DFT results

[r²SCAN] La2OSeF2 [R-3m]: hole mass (in the ab plane) = 1.1 m_e
[r²SCAN] orthorhombic CaSF [#64], T/K = 300: lattice thermal conductivity (a) = 2.9 W/(m K), lattice thermal conductivity (b) = 4.2 W/(m K), lattice thermal conductivity (c) = 4.1 W/(m K)
[r2SCAN+rVV10] LiCd2InTe4 [I-42m]: density = 5.30 g/cm³, energy above competing phases = -1 meV/atom, cohesive energy = 2.75 eV/atom
[r²SCAN] trigonal Hf₄In₂BN [#164] (remark: metallic, and in good metals electrons carry most of the heat): bulk over shear modulus = 1.48, longitudinal sound speed = 4.67 km/s, transverse sound speed = 2.78 km/s, mean sound speed = 3.08 km/s, Debye temperature = 351 K, minimum lattice thermal conductivity = 0.83 W/(m K)